First-principles data

Ga2Sr3 [No. 12] was studied in r2SCAN+rVV10, where its unit cell volume (20 atoms) equals 693.2 Å³.

In3GaN4 [I-42m] was studied in DFT-r2SCAN, where its unit cell volume (16 atoms) equals 230.9 Å³ and its volume per atom equals 14.43 Å³.

Within AM05, USi3 [Pm-3m] is found to have a unit cell volume of 62.52 Å³ and a number of atoms in the cell of 4.

Within DFT-r2SCAN, KHCO2 (potassium formate) [No. 63] is found to have a unit cell volume (Z = 4) of 273.8 Å³ and a volume per atom of 13.69 Å³.

Within rVV10, AlRh2Ti [No. 225] is found to have a unit cell volume of 232.6 Å³ and a number of formula units Z of 4.

WMoIrNi [Pmmm] was studied in DFT (LDA), where its unit cell volume equals 54.26 Å³, its number of atoms in the cell equals 4 and its volume per atom equals 13.56 Å³.

Mn2MgB2 [No. 139] was studied in DFT-PBEsol, where its unit cell volume (10 atoms) equals 98.24 Å³.

GaAlSc2N4 [No. 12] was studied in DFT-r2SCAN, where its unit cell volume (16 atoms) equals 161.5 Å³.

GaPd6Ca2 [No. 12] was studied in PET-OMAD-S (machine-learned potential), where its unit cell volume equals 317.1 Å³ and its number of formula units Z equals 2.

GaB4P5 [No. 8] was studied in DFT-PBE, where its unit cell volume (20 atoms) equals 265.1 Å³ and its volume per atom equals 13.25 Å³.

Ag (elemental silver) was studied in DFT-PBE, where its unit cell volume equals 71.37 Å³, its number of atoms in the cell equals 4 and its volume per atom equals 17.84 Å³.

AgAu2SrGe [No. 44] was studied in DFT-PBEsol, where its unit cell volume (10 atoms) equals 214.8 Å³.

Within PET-OMat-S (machine-learned potential), Cu6AgCo [No. 25] is found to have a unit cell volume (8 atoms) of 100.1 Å³.

InGa2AlSb4 [R3m] was studied in DFT-PBEsol, where its unit cell volume (hexagonal axes) equals 726.0 Å³, its number of atoms in the cell equals 24 and its volume per atom equals 30.25 Å³.

RhAg7P8N16 [No. 3] was studied in r2SCANh, where its unit cell volume equals 349.8 Å³, its number of atoms in the cell equals 32 and its volume per atom equals 10.93 Å³.

Within rev-vdW-DF2, WSBr4 [P-1] is found to have a unit cell volume (Z = 2) of 344.1 Å³.

CuLiAg2Lu4S8 [No. 8] was studied in PET-OMAD-S (machine-learned potential), where its unit cell volume (32 atoms) equals 654.2 Å³.

Within DFT-PBEsol, Ti3Fe2Zn [P4/mmm] is found to have a unit cell volume of 79.38 Å³, a number of formula units Z of 1 and a volume per atom of 13.23 Å³.

Hf2NiO5 [No. 14] was studied in r2SCAN+U, where its unit cell volume (64 atoms) equals 702.1 Å³ and its volume per atom equals 10.97 Å³.

Pd4Mn4Ge [No. 139] was studied in DFT-HSE06 (remark: not the ground state), where its unit cell volume equals 279.3 Å³ and its number of formula units Z equals 2.

Within SevenNet-0 (machine-learned potential), SrPtH4 [Immm] is found to have a unit cell volume (12 atoms) of 160.3 Å³.

Within AM05, Ag3Au8 [No. 12] is found to have a unit cell volume of 376.1 Å³ and a number of formula units Z of 2.

Within DFT-PBEsol, GaCsTe2 [No. 2] is found to have a unit cell volume of 317.4 Å³ and a number of formula units Z of 2.

LaAl [I4/mmm] was studied in r2SCAN+rVV10, where its unit cell volume equals 429.2 Å³ and its number of atoms in the cell equals 16.